Simulation summary

Q: What does r2SCAN give for RhPmTe (space group F-43m)?
A: The electron effective mass m* is 0.36 m_0.

Q: What does HSE06 give for substitutional nickel on the tantalum site in D022 tantalum trialuminide (space group I4/mmm) (1 in 9)?
A: The near-Fermi-level density of states (DOS, window half-width ≈ 0.4 eV) is 0.144 states/eV per atom.

Q: What does PET-OMat-S (machine-learned potential) give for Zn2Mg2S3Se (space group P3m1)?
A: The volume per atom is 22.5 Å3/atom.

Task: estimate the r²SCAN+rVV10 result for P63/mmc Na3Sb(10-11) with a P42/n Nb3Si(100) overlayer (remark: this method failed a lab check: work of separation).
Answer: separation work 1.34 J m⁻²

Q: What does r2SCAN give for Al3CuZr3Ge2 (space group P-62m)?
A: The Cu–Al nearest-neighbor distance is 2.52 angstrom, the Al–Ge nearest-neighbor distance is 2.63 angstrom and the Zr–Cu nearest-neighbor distance is 2.65 angstrom.

Task: estimate the r2SCAN result for BiInCdMg (space group Pmmm) (-1.6% uniaxial strain along [001]).
Answer: frequency of the lowest Γ-point optical mode (negative values denote imaginary frequencies) -36.91 cm⁻¹

Q: What does r2SCAN give for Te substituting for I (6-fold site) in AgHgSI (space group Pmma) (1 in 8)?
A: The total magnetic moment per cell is 0.999 μB and the largest on-site spin moment is 0.297 μB.

Q: What does HSE06 give for rubidium monophosphide (space group Pnma)?
A: The calculated VBM–CBM gap is 0.00 eV.

Task: estimate the r2SCAN result for the (10-11) hexagonal lutetium disilicide surface.
Answer: r2SCAN molecular adsorption energy of NH3 -0.99 eV

Task: estimate the r²SCAN+rVV10 result for Na3Ti2VTe6 (space group C2/m).
Answer: ΔE_hull 0.0 meV atom⁻¹, energy of cohesion 3.69 eV atom⁻¹, ρ_calc 5.16 g cm⁻³ and spin-orbit-corrected formation energy per atom -0.919 eV atom⁻¹

Task: estimate the r²SCAN+rVV10 result for Sn4GeS6 (space group Cc).
Answer: average Bader charge of Sn 1.05 e, average Bader charge of Ge 1.41 e and average Bader charge of S -0.93 e

Task: estimate the r²SCAN with HSE06 band edges result for Zr on Y's site in Y3ScO6 (space group Cmc21) (site 8b at 0.2 0.39 0.05).
Answer: zero-phonon energy for hole capture at a centre of charge 0 4.50 eV, reorganization energy for hole capture by the q = 0 defect 0.91 eV, mean phonon energy Eph for capture of a hole by the 0 charge state 60 meV, S (Huang–Rhys, lower bound) for h⁺ capture at q = 0 15.1, classical hole capture barrier (q = 0) 3.52 eV and Eem (radiative h⁺ capture, initial charge 0) 3.59 eV

Q: What does r2SCAN give for Th4Ga3PtPd10La2O10 (space group Cmcm)?
A: The volume per atom is 15.8 Å3/atom.

Q: What does PBEsol give for AlB2-type chromium diboride?
A: The ΔHf is -0.37 eV atom⁻¹.
Measurements on it find a formation enthalpy of -130 kJ/mol (298 K).

Task: estimate the vdW-DF3-opt2 result for Ti2C (space group P-3m1) (remark: doubtful: it includes the strain energy of another functional's geometry).
Answer: ΔHf -0.68 eV atom⁻¹

Q: What does r²SCAN+rVV10 give for SnOHBr (space group C2/m)?
A: The effective hole mass parallel to a is 0.37 m_0, the out-of-plane hole effective mass (⊥ ab) is 2.1 m_0 and the mh* along b is 4.0 m_0.

Task: estimate the r²SCAN+rVV10 result for KAuPSeS2 (space group C2/m).
Answer: potassium 3p occupation number per atom 6.0, band center ε_3p − E_VBM of occupied K states -13.15 eV, gold 5d occupation number per atom 9.6, band center ε_5d − E_VBM of occupied Au states -3.16 eV, phosphorus 3p occupation number per atom 3.0 and selenium 4p occupation number per atom 4.6

Task: estimate the r²SCAN+rVV10 result for AgTmTe2 (space group P-3m1).
Answer: root-mean-square displacement of silver along the c axis at 298 K 0.154 angstrom, rms displacement of Ag perpendicular to c at 298 K 0.169 angstrom, root-mean-square displacement of thulium along the c axis at 298 K 0.096 angstrom, rms displacement of Tm perpendicular to c at 298 K 0.098 angstrom, root-mean-square displacement of tellurium along the c axis at 298 K 0.095 angstrom and rms displacement of Te perpendicular to c at 298 K 0.097 angstrom

Q: What does r²SCAN+U give for MoMnF5 (space group C2/c)?
A: The Mn–F nearest-neighbor distance is 2.02 angstrom and the Mo–F nearest-neighbor distance is 2.04 angstrom.

Task: estimate the r2SCAN result for GaIrSc2 (space group P4/mmm) (remark: elastically unstable).
Answer: ρ_calc 8.29 g cm⁻³

Q: What does r²SCAN + SOC give for holes in LuAuGe (space group P63mc) (remark: The undoped crystal's own electrons and holes change the coefficient by 10 μV/K or more up to 10²⁰ per cm³ at 300 K, up to 10²⁰ at 600 K and up to 10²⁰ at 900 K, and the second set's often at heavier doping and lower temperature too. Those values, of which some even have their sign reversed, hang on the overlap, and on giving electrons and holes the same relaxation time. r2SCAN can close a real gap)?
A: The Seebeck coefficient α for a doping density of 1e+18/cm³ at 300 K is -45 μV/K, the Seebeck coefficient α for a doping density of 1e+19/cm³ at 300 K is -44 μV/K, the Seebeck coefficient α for a doping density of 1e+20/cm³ at 300 K is -27 μV/K and the Seebeck coefficient α for a doping density of 1e+21/cm³ at 300 K is 17 μV/K.

Q: What does MACE-MPA-0+D3(BJ) (machine-learned potential) give for SnMg2SiN4 (space group I-4) (-3% biaxial strain in the (001) plane)?
A: The volume per atom is 12.0 Å3/atom.

Task: estimate the HSE06 result for substitutional arsenic on the silicon site paired with substitutional chlorine on the carbon site in 4H-silicon carbide (remark: As_Si–Cl_C(+4) may not be converged).
Answer: (+4/+3) level relative to the valence band maximum 0.21 eV and (+4/+3) level's depth below the conduction band minimum 2.93 eV

Q: What does r2SCAN give for GaNbHf2 (space group P4/mmm) (remark: metallic, and in good metals electrons carry most of the heat)?
A: The Wiedemann–Franz electronic thermal conductivity at 300 K is 17 W/m-K, the B/G ratio is 2.88, the longitudinal sound velocity vL is 4.02 km/s, the transverse sound velocity is 1.96 km/s, the average elastic wave velocity vm is 2.20 km/s, the Debye temperature TD is 245 K and the minimum phonon thermal conductivity is 0.62 W/m-K.

Q: What does r²SCAN+rVV10 give for BiAu2Sr2P (space group P-6m2)?
A: The Fermi-level DOS projected onto Sr 4d orbitals (per eV per Sr atom) is 0.026, the Fermi-level DOS projected onto Au 5d orbitals (per eV per Au atom) is 0.015, the Fermi-level DOS projected onto Bi 6s orbitals (per eV per Bi atom) is 0.00, the Fermi-level DOS projected onto Bi 6p orbitals (per eV per Bi atom) is 0.074 and the Fermi-level DOS projected onto P 3p orbitals (per eV per P atom) is 0.048.

Task: estimate the r²SCAN+rVV10 result for Ag2BaSiSe2S2 (space group C2).
Answer: hole effective mass mh* at 3° from [001] 0.34 m_0, mh* along b 0.40 m_0 and hole eff. mass (3° from bc-plane normal) 0.61 m_0

Task: estimate the r2SCAN result for Ag3PtSr3 (space group C2/m).
Answer: Fermi-level DOS projected onto Sr 4d orbitals (per eV per Sr atom) 0.48, Fermi-level DOS projected onto Pt 5d orbitals (per eV per Pt atom) 0.17 and Fermi-level DOS projected onto Ag 4d orbitals (per eV per Ag atom) 0.029

Q: What does r²SCAN+D3(BJ)-ATM give for a neutral vacant rhodium site in a sheet of GeRhTe3 (30-atom cell, from the pure elements) (remark: doubtful: it includes the strain energy of another functional's geometry)?
A: The energy of formation is 3.12 eV.

Q: What does HSE12 give for OsCl2F6 (space group R-3)?
A: The largest on-site spin moment is 2.279 μB.

Task: estimate the r2SCAN result for In4PtY (space group Cmcm).
Answer: Fermi-level DOS including spin-orbit effects 0.23 per eV per atom

Q: What does HSE06 give for wurtzite BP (space group P63mc) (remark: doubtful: it includes the strain energy of another functional's geometry)?
A: The ΔHf is -0.48 eV atom⁻¹.
In the lab, BP (phase not stated) shows a formation enthalpy of -27.6 kcal/mol (298 K, crystalline, fluorine bomb calorimetry).

Task: estimate the r²SCAN+rVV10 shifted to the HSE06 gap result for Rb5GeP3 (space group Pnma).
Answer: calculated E_onset − Eg 0.26 eV, photon energy hν at the 10 per micron onset of direct absorption 2.27 eV, optical absorption coefficient for vertical transitions at a wavelength of 589 nm 9.3 per μm and maximum theoretical PV efficiency for a 0.5-micrometer-thick absorber (direct absorption only) 22.9 %